Simulation summary

When UTm₃Tl₃S₈ [R-3m, rhombohedral] is calculated with r²SCAN+rVV10, the volume is 26.8 Å³ per atom.
When Ni₂PdPtCo₄ [Cmmm, orthorhombic] (under an applied pressure of 10 GPa) is calculated with PET-OMat-S (machine-learned potential), the shear modulus (VRH average) is 123.8 GPa, the polycrystalline Young's modulus (Hill) is 309.0 GPa, the Poisson's ratio from the Hill-averaged bulk and shear moduli is 0.248, the longitudinal wave velocity of the polycrystalline aggregate is 5.554 km/s, the transverse sound velocity vt of the polycrystalline aggregate is 3.213 km/s and the Debye characteristic temperature from elastic data is 472.7 K.
We ran r²SCAN+U and HSE06 on FeSeO₄ [Cmcm, orthorhombic] and found that its high-frequency dielectric constant ε∞ is 3.27, its ionic part of the relative permittivity is 4.22, its refractive index is 1.81, its optical birefringence is 0.046, its below-gap reflectance is 0.083 and its electronic polarizability αe is 7.78 Å³ per formula unit.
We ran r²SCAN on LiNbO3 [C2/m] and found that its avg. Bader vol. (Li) is 3.4 Å^3, its avg. Bader vol. (Nb) is 9.1 Å^3 and its avg. Bader vol. (O) is 16.0 Å^3.
We ran PBEsol on Ni₈Nb [I4/mmm, tetragonal] and found that its lowest q = 0 optical phonon frequency ν_opt (minus sign if imaginary) is 167.1 cm⁻¹.
When InBi₂NaSe₄ [R-3m, rhombohedral] is calculated with r²SCAN+rVV10 (remark: with spin-orbit coupling), the E_compound − E_competing phases is 60 meV per atom.
We ran r²SCAN+rVV10 on the TeO₂(110) (P4₁2₁2)/GaP(111)B (F-43m) interface and found that its interfacial work of separation is 1.21 J/m^2, its minimum atom–atom distance between film and substrate is 1.83 angstrom and its dipole potential step across the interface is -0.742 eV.
We ran r²SCAN on In₂La₃Ge [P-3m1, trigonal] and found that its interband imaginary permittivity ε″ at 0.5 eV is 43, its interband imaginary permittivity ε″ at 0.75 eV is 45, its interband imaginary permittivity ε″ at 1 eV is 39, its interband imaginary permittivity ε″ at 1.25 eV is 34, its interband imaginary permittivity ε″ at 1.5 eV is 38 and its interband imaginary permittivity ε″ at 2 eV is 22.
We ran r²SCAN+rVV10 on CoEr₆Te₂(010) surface [Amm2, orthorhombic] and found that its surface energy γ is 0.88 J/m^2.
We ran r²SCAN on SnInPt₂Sr [P4/nmm, tetragonal] and found that its DOS at EF is 0.52 per eV per atom.
We ran r²SCAN on Ta₂Sr₆O₁₁ [P1, triclinic] and found that its highest polar LO phonon frequency is 801 cm⁻¹.
When CdPb₂SrF₈ [Pmmm, orthorhombic] is calculated with r²SCAN, the effective mass of electrons along the crystallographic a axis is 0.53 m0, the electron effective mass along b is 0.56 m0 and the electron effective mass along [001] is 0.62 m0.
When MnGdCsO₃ [Cmcm, orthorhombic] is calculated with r²SCAN+U shifted to the HSE06 gap, the long-wavelength index of refraction is 1.88, the high-frequency dielectric constant ε∞ is 3.53, the refractive index at 589 nm is 1.92, the long-wavelength Δn is 0.078, the refractive-index anisotropy at 589 nm is 0.085 and the Abbe no. is 27.
We ran r²SCAN+rVV10 with HSE06 band edges on Ho on Ag's site in Ag3NbS4 [P-43m] (remark: 4f levels left out) and found that its (0/1+) thermodynamic transition level above the valence band edge is 1.09 eV and its (0/1+) thermodynamic transition level below the conduction band edge is 1.47 eV.
We ran r²SCAN on RbFeVSe3 [P21/m] and found that its 4p orbital population per Se atom (occupied states) is 4.8 and its centroid of the occupied Se 4p PDOS (EF = 0) is -3.04 eV.
We ran HSE06 on Cs2KCoF6 [Immm] and found that its calculated Eg^dir is 4.16 eV.
When MnCsI₂Br [I4cm, tetragonal] is calculated with HSE06, the magnitude of the largest Mn magnetic moment within atomic spheres is 4.42 μ_B.
When VMg₃Br₈ [R-3m, rhombohedral] is calculated with r²SCAN+U+rVV10, the ΘCW is -6.8 K.
We ran rev-vdW-DF2 on SnHfS₄ [P-3m1, trigonal] ((0001) in-plane biaxial strain of +1%) and found that its strain-induced change in total energy is 2.106 meV per atom and its mean biaxial stress (tension positive) is 1.492 GPa.
We ran r²SCAN on InIr₄MgSc₂ [P4/mmm, tetragonal] (remark: metallic, and in good metals electrons carry most of the heat) and found that its electron thermal conductivity ke at 300 K (WF law) is 130 W/m-K, its Pugh's ratio B/G is 2.08, its speed of longitudinal sound waves is 4.81 km/s, its transverse acoustic velocity is 2.60 km/s, its Debye-averaged speed of sound is 2.90 km/s, its Debye temp. is 342 K and its minimum lattice contribution to the thermal conductivity is 0.87 W/m-K.
We ran r²SCAN on Ni₃W₂Si [Amm2, orthorhombic] and found that its average Bader charge of W is 0.55 e, its average Bader charge of Ni is -0.43 e and its average Bader charge of Si is 0.18 e.
When WN [Pnma, orthorhombic] is calculated with r²SCAN, the unscreened free-carrier plasma energy ħω_p is 6.09 eV, the minimum Drude plasma frequency over polarization directions is 4.10 eV, the ħω of the lowest plasmon is 16.15 eV, the quasi-static Q_LSPR (−ε1/ε2) at 633 nm is 0.00, the solar energy absorption of an opaque layer is 41 % and the fraction of daylight transmitted by a 10-nm-thick film is 21 %.
When Co4Ni8Zn3Ga [P4/mmm] is calculated with PBEsol+DMFT at 600 K with a fixed double counting, the DMFT magnetic-ion character of the band-edge states (lesser of the two edge values, 0 if there is no gap or a broad band defines it) is 0.00 % and the mean persistent Co moment (DMFT) is 1.20 μ_B.
When Mo₄WNb [Cmmm, orthorhombic] is calculated with r²SCAN, the unscreened plasma frequency is 7.05 eV, the Fermi velocity vF (rms) is 8.13 ×10⁵ m/s, the product of electrical resistivity ρ and carrier mean free path λ is 8.59 ×10⁻¹⁶ Ω m², the smallest principal plasma frequency is 6.94 eV, the largest principal plasma frequency is 7.24 eV and the ρ0λ along the best axis is 8.26 ×10⁻¹⁶ Ω m².
We ran optB88-vdW+U on CrP₂ [P6₃/mmc, hexagonal] (remark: doubtful: the gap is so narrow that the bands may be inverted) and found that its mh* (harmonic average over directions) is 0.716 m0.
We ran HSE06 on MgCa₃N [Pm-3m, cubic] and found that its volume is 25.1 Å³ per atom.
When AlNa₂Si₃ON₅ [Pc, monoclinic] is calculated with r²SCAN, the minimum matching area on GaN(0001) within 2% lattice mismatch is 53 Å² and the lattice mismatch strain with the GaN(0001) substrate at the best simple match is 14.0 %.
When In₅PdY [P4/mmm, tetragonal] is calculated with r²SCAN, the volume is 23.3 Å³ per atom.
We ran r²SCAN on LaSi₃N₅ [P2₁2₁2₁, orthorhombic] (T = 600 K) and found that its upper cut-off frequency enclosing 50% of the integrated spectral thermal conductivity κ(ω) for 100 nm grains is 82 cm⁻¹ and its upper cut-off frequency enclosing 90% of the integrated spectral thermal conductivity κ(ω) for 100 nm grains is 473 cm⁻¹.
We ran r²SCAN+rVV10 on C8H15Cl3HgN2 [Cc] and found that its avg. Bader vol. (N) is 11.1 Å^3, its avg. Bader vol. (H) is 6.5 Å^3, its avg. Bader vol. (Hg) is 22.3 Å^3, its avg. Bader vol. (C) is 9.3 Å^3 and its avg. Bader vol. (Cl) is 31.9 Å^3.
When Ti₃Ba₃O₈ [P-1, triclinic] is calculated with r²SCAN+U, the stiffness coefficient c44 is 81.2 GPa, the stiffness coefficient c55 is 80.2 GPa, the stiffness coefficient c66 is 84.3 GPa, the stiffness coefficient c14 is -5.5 GPa, the stiffness coefficient c15 is -10.0 GPa and the stiffness coefficient c16 is 7.4 GPa.
When Zn₂GeTe₄(100) surface [I-4, tetragonal] is calculated with r²SCAN+rVV10, the surface ionization potential (IP) is 4.96 eV.